Simulation summary

[HSE] hexagonal Hf5Sn4 (P6_3/mcm), Sb dopant on a Sn site (8-fold site), substitution level 1/16: density of states within about 0.4 eV of the Fermi level = 0.378 states/eV per atom
[r2SCAN+rVV10] ScCoTiSi2 (C2/m), neutral Si vacancy (3-fold site), 30-atom cell: density of states within about 0.4 eV of the Fermi level = 0.663 states/eV per atom
[HSE] tetragonal MnPb2 (I4/mcm), with the lattice vectors of MnSn2: density of states within about 0.4 eV of the Fermi level = 0.443 states/eV per atom, spin polarisation near the Fermi level = -32.37 %, largest spin moment on one atom = 3.622 μB
[GGA-PBEsol] cubic V4SiSe8 (F-43m): density of states within about 0.4 eV of the Fermi level = 0.494 states/eV per atom, spin polarisation near the Fermi level = -9.44 %, largest spin moment on one atom = 0.937 μB
[AM05] orthorhombic HfCoGe (Pnma), (010) in-plane biaxial strain of +4.5%: density of states within about 0.4 eV of the Fermi level = 0.752 states/eV per atom
[HSE] monoclinic Co3PdTe8 (C2/m): density of states within about 0.4 eV of the Fermi level = 0.303 states/eV per atom
[LDA] trigonal W4V2CN5 (P3m1): density of states within about 0.4 eV of the Fermi level = 0.513 states/eV per atom
[HISS] TaNbS4 (R3m), 1 + 1 superlattice: density of states within about 0.4 eV of the Fermi level = 0.452 states/eV per atom